We ran r2SCAN on In$_{3}$MgSr$_{2}$ in No. 8 and found that its plasma frequency is 3.06 eV, its RMS Fermi velocity is 5.59 ×10⁵ m/s, its interconnect figure of merit ρλ is 30.0 ×10⁻¹⁶ Ω m², its minimum plasma frequency is 2.38 eV, its maximum plasma frequency is 3.41 eV and its product of resistivity and electron mean free path along the most favourable axis is 25.1 ×10⁻¹⁶ Ω m².
We ran r2SCAN on NbV4W in F-43m and found that its plasma frequency is 3.31 eV, its RMS Fermi velocity is 5.07 ×10⁵ m/s and its interconnect figure of merit ρλ is 23.7 ×10⁻¹⁶ Ω m².